Computed values

Formula & Space group & Functional & Phonon frequency ω of the mode with the highest Raman intensity [cm⁻¹] & % of total integrated Raman intensity in the dominant peak & Raman scattering efficiency of the most intense mode [×10⁻⁹ per cm per sr] & sum of the scattering efficiencies of all Raman lines [×10⁻⁹ per cm per sr] & Tr(ε∞)/3 \\
\hline
CaNb4O11 & P6322, #182 & r2SCAN meta-GGA & 153 & 19 & 290 & 1500 & 5.51 \\